Simulation summary

When KNa2PuO5 (space group Immm) is calculated with r²SCAN+U, the modulus of the Pu atomic spin moment with SO coupling is 1.04 μ_B.

We ran rigid-ion Morse (force field) on BaO (space group P6_3/mmc) (started as wurtzite) and found that its total energy with respect to the NaCl-type structure is 194.0 meV atom⁻¹.

When SrAl12O19 (space group P63/mmc) is calculated with DFT-r2SCAN (remark: has imaginary modes), the high-frequency dielectric constant is 3.09, the index of refraction is 1.76, the optical anisotropy Δn is 0.003, the sub-gap reflectivity R is 0.075, the clamped-ion polarisability is 28.9 Å³ per formula unit and the max. polar LO freq. is 917 1/cm. In experiments on it, the refractive index is 1.694 (at 589 nm, along c).

We ran DFT-r2SCAN on BiScTeO6 (space group P-31c) and found that its phonon cutoff frequency is 713 1/cm, its frequency of the highest longitudinal optical (LO) mode at the Γ point is 713 1/cm, its average phonon frequency ⟨ω⟩ is 355 1/cm, its Debye temperature from the mean phonon frequency is 681 K, its largest phonon band gap is 9 1/cm and its vibrational energy at 0 K is 66.0 meV atom⁻¹.

When NbZr3N4 (space group Pmmm) (on the lattice of HfZr3N4) is calculated with PBEsol+DMFT, the calculated VBM–CBM gap is 0.00 eV.

When CsGdCdSe3 (space group Cmcm) is calculated with r²SCAN+rVV10, the elastic constant C44 is 10.0 GPa, the elastic constant C55 is 23.2 GPa and the elastic constant C66 is 16.1 GPa.

We ran r²SCAN with HSE06 band edges on the N vacancy (V_N) in Zn2AlO2N (space group Cmc2_1) (remark: further charges may be stable) and found that its charge-state transition level (3+/+) referenced to the VBM is 0.98 eV and its charge-state transition level (3+/+) under the CBM is 2.33 eV.

We ran LAK on Zr5Cu3 (space group P4/mmm) and found that its density of states within about 0.2 eV of the Fermi energy is 0.798 states/eV per atom.

When RuO(SO4) (space group C2/c) is calculated with DFT-r2SCAN, the elastic constant C46 is -13.6 GPa.

When D019 Ti3In (space group P6_3/mmc) is calculated with r²SCAN+rVV10, the atomic volume is 18.1 Å3/atom.

When RbOsNbO6 (space group Cm) is calculated with DFT-r2SCAN, the net magnetic moment μ is 0.00 μB per atom.

When Na2LiPdF6 (space group P2_1/c) is calculated with DFT-HSE06, the calculated smallest direct gap is 2.80 eV.

We ran DFT-PBEsol on MgWSe4 (space group P2/c) and found that its ΔH_f is -0.42 eV per atom.

When Sr3Ge5 (space group P-62m) is calculated with DFT-r2SCAN, the density of electronic states at ε_F is 0.36 per eV per atom.

When KCaCoH6 (space group F-43m) is calculated with PET-OMat-S+D3(BJ) (machine-learned potential), the ΔH_f is -0.42 eV per atom.

When the neutral Au vacancy (V_Au) (8-fold site) in Y4Au3Zn (space group P4/mmm) (32-atom cell) is calculated with DFT-r2SCAN, the mean outward relaxation of the nearest neighbours around the defect is -0.025 angstrom and the displacement d_max of the most displaced host atom is 0.082 angstrom.